r2SCAN+rVV10 predicts that rhombohedral BS has a B–B nearest-neighbor distance of 1.70 Å and a closest B–S contact distance of 1.95 Å.

r2SCAN+U predicts that CePb2CsCl8 (P2/m) has a closest Ce–Cl contact distance of 2.76 Å, a closest Pb–Cl contact distance of 2.84 Å and a closest Cs–Cl contact distance of 3.34 Å.

r²SCAN gives NaY2RuO6 (P21/c) a closest Ru–O contact distance of 1.94 Å, a closest Na–O contact distance of 2.22 Å and a closest Y–O contact distance of 2.23 Å.

r²SCAN predicts that Y4AsP2Se (P2/m) has a closest Y–P contact distance of 2.80 Å, a closest Y–As contact distance of 2.89 Å and a closest Y–Se contact distance of 2.93 Å.

r²SCAN predicts that AuHo (Cmcm) has a closest Ho–Au contact distance of 2.96 Å.

r²SCAN predicts that Y3O (R-3c) has a closest Y–O contact distance of 2.46 Å.

r2SCAN+rVV10 predicts that TlCuCdS2 (P2/c) has a closest Cu–S contact distance of 2.13 Å, a closest Cd–S contact distance of 2.59 Å and a closest Tl–S contact distance of 3.20 Å.

r²SCAN predicts that Gd5O10Se2Br3 (C2/m) has a closest Se–O contact distance of 1.67 Å, a closest Gd–O contact distance of 2.24 Å and a closest Gd–Br contact distance of 3.02 Å.

r2SCAN+U gives Pu3KCs4O12 (I4/m) a closest Pu–O contact distance of 1.82 Å, a closest K–O contact distance of 2.61 Å and a closest Cs–O contact distance of 3.15 Å.

r²SCAN gives GaZn3Rh3 (Cmmm) a closest Rh–Ga contact distance of 2.53 Å and a closest Rh–Zn contact distance of 2.54 Å.

r²SCAN predicts that GdLiS2 (I41/amd) has a closest Gd–S contact distance of 2.74 Å and a closest Li–S contact distance of 2.74 Å.

r²SCAN predicts that InPtBa (P213) has a closest Pt–In contact distance of 2.64 Å and a closest Ba–Pt contact distance of 3.24 Å.

r2SCAN+rVV10 gives Bi4Au2YLa (P4mm) a closest Au–Bi contact distance of 2.94 Å, a closest Y–Au contact distance of 3.19 Å, a Bi–Bi nearest-neighbor distance of 3.27 Å and a closest La–Bi contact distance of 3.33 Å.

r²SCAN gives Ca5MgAg4 (P4/mmm) a closest Ca–Ag contact distance of 3.17 Å and a closest Ca–Mg contact distance of 3.47 Å.

r²SCAN gives AcMgIO6 (P312) a closest I–O contact distance of 1.88 Å, a closest Mg–O contact distance of 2.07 Å and a closest Ac–O contact distance of 2.53 Å.

r²SCAN predicts that perovskite HfSrS3 (Pnma) has a closest Hf–S contact distance of 2.52 Å and a closest Sr–S contact distance of 2.97 Å.

r²SCAN gives α-MoCs2O4 a closest Mo–O contact distance of 1.77 Å and a closest Cs–O contact distance of 2.98 Å.

r²SCAN gives PtSi4P4 (P1) a closest Si–P contact distance of 2.21 Å and a closest Pt–Si contact distance of 2.35 Å.

r²SCAN predicts that CaTa2Ir2 (I4/mmm) has a closest Ta–Ir contact distance of 2.58 Å and a closest Ca–Ir contact distance of 3.39 Å.

r2SCAN+U predicts that MoKF4 (P-1) has a closest Mo–F contact distance of 2.02 Å and a closest K–F contact distance of 2.55 Å.

r2SCAN+rVV10 predicts that C6H4ClNO3 (P21/c) has a closest H–O contact distance of 1.00 Å, a closest H–N contact distance of 1.03 Å, a closest C–H contact distance of 1.08 Å, a closest C–O contact distance of 1.22 Å, a C–C nearest-neighbor distance of 1.36 Å and a closest C–Cl contact distance of 1.72 Å.

r2SCAN+rVV10 gives AgRhBaSb2 (P4/nmm) a closest Rh–Sb contact distance of 2.64 Å, a closest Ag–Sb contact distance of 2.88 Å and a closest Ba–Sb contact distance of 3.54 Å.

r2SCAN+rVV10 predicts that C16H13BrFN3O2S (P-1) has a closest C–H contact distance of 1.08 Å, a closest C–N contact distance of 1.29 Å, a closest C–F contact distance of 1.35 Å, a C–C nearest-neighbor distance of 1.37 Å, a closest O–S contact distance of 1.44 Å and a closest C–Br contact distance of 1.90 Å.

r2SCAN+U gives Cs3Np2Br9 (R-3c) a closest Np–Br contact distance of 2.82 Å and a closest Cs–Br contact distance of 3.91 Å.

r²SCAN predicts that ordered LaGa0.25Al0.75 (Pmm2) has a closest Ga–Al contact distance of 2.63 Å, an Al–Al nearest-neighbor distance of 2.65 Å, a closest La–Al contact distance of 3.30 Å and a closest La–Ga contact distance of 3.30 Å.

r2SCAN+rVV10 predicts that Ac2LiNaTe4 (P2/m) has a closest Li–Te contact distance of 3.21 Å, a closest Na–Te contact distance of 3.24 Å and a closest Ac–Te contact distance of 3.31 Å.

r²SCAN predicts that Pd3Ce2Ge5 (Ibam) has a closest Pd–Ge contact distance of 2.45 Å and a closest Ce–Ge contact distance of 3.09 Å.

r2SCAN+U gives Fe8Ba8O21 (P1) a closest Fe–O contact distance of 1.80 Å and a closest Ba–O contact distance of 2.54 Å.

r2SCAN+rVV10 gives C13H8BrI2NO (P-1) a closest C–I contact distance of 2.09 Å.

r²SCAN predicts that Sn2Pd6S (P-62m) has a closest Pd–S contact distance of 2.52 Å and a closest Pd–Sn contact distance of 2.67 Å.

r²SCAN predicts that Ba2Pt4CuSn3 (P-4m2) has a closest Pt–Cu contact distance of 2.68 Å, a closest Pt–Sn contact distance of 2.68 Å and a closest Ba–Cu contact distance of 3.51 Å.

r2SCAN+rVV10 gives NbTe3 (P21/m) a closest Nb–Te contact distance of 2.85 Å.